Calculated properties

Ag2PuF6 (Immm, #71) was studied in r2SCAN+U, where its electric field gradient (EFG) Vzz at silver nuclei equals -0.85 ×10²¹ V/m² and its quadrupole asymmetry parameter for silver equals 0.36.
Ra2CeIrO6 (Fm-3m) was studied in r2SCAN, where its electric field gradient (EFG) Vzz at radium nuclei equals 0.00 ×10²¹ V/m², its electric field gradient (EFG) Vzz at cerium nuclei equals 0.00 ×10²¹ V/m², its electric field gradient (EFG) Vzz at iridium nuclei equals 0.00 ×10²¹ V/m², its electric field gradient (EFG) Vzz at oxygen nuclei equals 6.79 ×10²¹ V/m², its quadrupole asymmetry parameter for oxygen equals 0.00 and its magnitude of CQ(O) equals 4.20 MHz.
Within r2SCAN+rVV10, C4H8N2O (P21/c) is found to have an electric field gradient (EFG) Vzz at oxygen nuclei of -12.1 ×10²¹ V/m², a quadrupole asymmetry parameter for oxygen of 0.91, a magnitude of CQ(O) of 7.52 MHz and a highest NQR transition frequency for O of 2.02 MHz.
Pr3ReO8 (P21/c) was studied in r2SCAN, where its electric field gradient (EFG) Vzz at rhenium nuclei equals 11.0 ×10²¹ V/m², its quadrupole asymmetry parameter for rhenium equals 0.28, its magnitude of CQ(Re) equals 518 MHz and its highest NQR transition frequency for Re equals 153 MHz.